First-principles data

With r2SCAN, we obtain for CoPtGe2 in Pmc21 a permittivity at 633 nm (ε1) of 10 and a permittivity at 633 nm (ε2) of 27.
With r2SCAN, we obtain for Ba2Sr2Mg3 in R-3m a permittivity at 633 nm (ε1) of -3.8 and a permittivity at 633 nm (ε2) of 8.6.
With r2SCAN, we obtain for La2Mg4NiIr in Amm2 a permittivity at 633 nm (ε1) of -1.1 and a permittivity at 633 nm (ε2) of 21.
With r2SCAN, we obtain for Ba2Pd3Sn in R-3m a permittivity at 633 nm (ε1) of 0.14 and a permittivity at 633 nm (ε2) of 11.
Calculations on Sc5CuIn4 in P4/mmm with r2SCAN yield a permittivity at 633 nm (ε1) of 3.5 and a permittivity at 633 nm (ε2) of 16.
With r2SCAN, we obtain for La2Cu4ZnAl3 in P-4m2 a permittivity at 633 nm (ε1) of -6.4 and a permittivity at 633 nm (ε2) of 11.
With r2SCAN, we obtain for Ti4TaIr5 in P4/mmm a permittivity at 633 nm (ε1) of 16 and a permittivity at 633 nm (ε2) of 27.
Calculations on Y4CI5 in C2/m with r²SCAN+rVV10 yield a permittivity at 633 nm (ε1) of 5.2 and a permittivity at 633 nm (ε2) of 5.0.
With r2SCAN, we obtain for wilkmanite (Ni3Se4) in C2/m a permittivity at 633 nm (ε1) of -8.9 and a permittivity at 633 nm (ε2) of 19.
Calculations on HfTa2Sn in P2_1/m with r2SCAN yield a permittivity at 633 nm (ε1) of 2.2 and a permittivity at 633 nm (ε2) of 20.
Calculations on HfVB3 in Cmcm with r2SCAN yield a permittivity at 633 nm (ε1) of 2.4 and a permittivity at 633 nm (ε2) of 21.
Calculations on Ta2Mn in Cmcm with r2SCAN yield a permittivity at 633 nm (ε1) of 5.2 and a permittivity at 633 nm (ε2) of 34.
Calculations on YMg4Pd5 in P4/mmm with r2SCAN yield a permittivity at 633 nm (ε1) of -9.6 and a permittivity at 633 nm (ε2) of 9.9.
With r2SCAN, we obtain for MnCuAl2 in P4/mmm a permittivity at 633 nm (ε1) of 2.2 and a permittivity at 633 nm (ε2) of 18.
Calculations on HfPd2Zn2 in C2/c with r2SCAN yield a permittivity at 633 nm (ε1) of -2.2 and a permittivity at 633 nm (ε2) of 22.
With r2SCAN, we obtain for La3CoIn in R-3c a permittivity at 633 nm (ε1) of 0.12 and a permittivity at 633 nm (ε2) of 17.
With r2SCAN, we obtain for Cu3TiTe2Se2 in Cmm2 a permittivity at 633 nm (ε1) of 11 and a permittivity at 633 nm (ε2) of 1.5.
With r2SCAN, we obtain for La3ZnAl2 in P-3m1 a permittivity at 633 nm (ε1) of -0.55 and a permittivity at 633 nm (ε2) of 23.
With r2SCAN, we obtain for HfSn2 in Fddd a permittivity at 633 nm (ε1) of 4.6 and a permittivity at 633 nm (ε2) of 23.
Calculations on Ti2Fe2Zn in Immm with r2SCAN yield a permittivity at 633 nm (ε1) of 4.0 and a permittivity at 633 nm (ε2) of 22.
Calculations on CsCo2P2 in I4/mmm with r2SCAN yield a permittivity at 633 nm (ε1) of 5.7 and a permittivity at 633 nm (ε2) of 18.
Calculations on TaVGe4 in C2/m with r2SCAN yield a permittivity at 633 nm (ε1) of 9.2 and a permittivity at 633 nm (ε2) of 24.
Calculations on Pd5Sn7 in I4mm with r2SCAN yield a permittivity at 633 nm (ε1) of -9.7 and a permittivity at 633 nm (ε2) of 24.
With r2SCAN, we obtain for Ca5In4Ge in P4/mmm a permittivity at 633 nm (ε1) of -11 and a permittivity at 633 nm (ε2) of 10.
Calculations on Sc6PN2S3 in C2/m with r2SCAN yield a permittivity at 633 nm (ε1) of 2.1 and a permittivity at 633 nm (ε2) of 4.7.
With r2SCAN, we obtain for LaCoSi2 in R-3m a permittivity at 633 nm (ε1) of 5.9 and a permittivity at 633 nm (ε2) of 12.
With r2SCAN, we obtain for Ta4Ir5Zn in P4/mmm a permittivity at 633 nm (ε1) of 11 and a permittivity at 633 nm (ε2) of 18.
With r²SCAN+rVV10, we obtain for Tl3Au2Br7 in I4/mmm a permittivity at 633 nm (ε1) of 1.1 and a permittivity at 633 nm (ε2) of 0.92.
Calculations on HfIr7 in Fm-3m with r2SCAN yield a permittivity at 633 nm (ε1) of -13 and a permittivity at 633 nm (ε2) of 31.
With r2SCAN, we obtain for ScRuAl in I4mm a permittivity at 633 nm (ε1) of 12 and a permittivity at 633 nm (ε2) of 19.
Calculations on AgIn4SbSe8 in R3m with r²SCAN+rVV10 yield a permittivity at 633 nm (ε1) of 14 and a permittivity at 633 nm (ε2) of 3.7.
Calculations on Pt4Cu3Ga in I4/mmm with r2SCAN yield a permittivity at 633 nm (ε1) of -3.1 and a permittivity at 633 nm (ε2) of 18.